| formula | symmetry | functional | result |
|---|---|---|---|
| Ga₃Zn₂Ba₄ | C2/m | DFT-r2SCAN | formation energy from the elements -0.32 eV per atom |
| MnBa₂Se₂F₂ | P4̄m2 | DFT-r2SCAN | average Ba Bader charge 1.59 e; average Mn Bader charge 1.06 e; average Se Bader charge -1.26 e; average F Bader charge -0.85 e |